Computed values

K₄Sn₄As₂SbP (space group Cm) by DFT-r2SCAN -> directional harmonic mean hole mass ⟨1/m_h*⟩⁻¹ 0.418 m0
Ca3MgFe2(CO3)6 (space group P-1) by DFT-HSE06 -> highest Fe on-site moment magnitude within atom-centered spheres 3.50 μB
LuCuAl (space group P6̄2m) by DFT-r2SCAN -> energy width ΔE of the hyperbolic window 0.00 eV, ⟨ε_2^inter⟩ (800–2500 nm) 32
YAgIn (space group Pnma) by DFT-r2SCAN -> heat of formation -0.50 eV/atom
Ta₄Ir₅Zn (space group P4/mmm), (101)-oriented surface, 11.4 Å thick by r²SCAN+rVV10 -> density of states within about 0.2 eV of the Fermi energy 0.675 states/eV per atom
PtAg₃ (space group C2/m) by DFT-PBEsol -> density of states within about 0.2 eV of the Fermi energy 0.352 states/eV per atom, average band velocity magnitude at E_F 8.206 10⁵ m/s, Hill shear modulus 45.08 GPa, aggregate Young's modulus Y (VRH) 123.2 GPa, polycrystalline Poisson's ratio ν (Hill average) 0.366, polycrystalline P-wave velocity 3.999 km s⁻¹
K₂AgCdCl₅ (space group Cmc2₁) by r²SCAN+rVV10 -> zz component of the Ag electric-field-gradient tensor in its principal axis system 10.6 ×10²¹ V/m², η_Q(Ag) 0.71, zz component of the Cd electric-field-gradient tensor in its principal axis system 4.06 ×10²¹ V/m², η_Q(Cd) 0.94
CdSbSe2Cl (space group C2/m) by r²SCAN+rVV10 -> calculated bandgap 1.47 eV
CaGaGe (space group P63/mmc) by HSE06 + SOC -> Seebeck coefficient S of the undoped material at 300 K -16 μV/K, Seebeck coefficient S of the undoped material at 600 K -32 μV/K, Seebeck coefficient S of the undoped material at 900 K -43 μV/K
tetragonal bismuth titanate, free carriers (electrons) by r²SCAN + SOC -> S at carrier concentration 1e+18 cm⁻³ and T = 300 K -422 μV/K, S at carrier concentration 1e+19 cm⁻³ and T = 300 K -232 μV/K, S at carrier concentration 1e+20 cm⁻³ and T = 300 K -80 μV/K, S at carrier concentration 1e+21 cm⁻³ and T = 300 K -43 μV/K
Zr₄CN₃ (space group Pm3̄m), v_N (q = 0), in the nitrogen-rich limit by DFT-r2SCAN -> defect formation energy 3.74 eV
Y₃Ni₂Ga₄ (space group C2/m) by DFT-r2SCAN -> ε_2^inter(0.5 eV) 65, ε_2^inter(0.75 eV) 53, ε_2^inter(1 eV) 47, ε_2^inter(1.25 eV) 30, ε_2^inter(1.5 eV) 24, ε_2^inter(2 eV) 15
La₃CuN₃ (space group P4/mmm) by DFT-PBEsol -> lowest Γ-point phonon frequency excluding acoustic modes (imaginary reported as negative) 88.63 cm⁻¹
TlCuNpBr₆ (space group P3̄1c) by r²SCAN+U+rVV10 -> avg. Bader vol. (Tl) 32.2 Å^3, avg. Bader vol. (Cu) 13.4 Å^3, avg. Bader vol. (Np) 19.6 Å^3, avg. Bader vol. (Br) 38.0 Å^3
CoSn2V3(PO4)6 (space group P1) by r²SCAN+U -> magnetization M 0.17 μB/atom
NaMgPO4 (space group P63) by DFT-PBEsol -> calculated minimum direct band gap 4.60 eV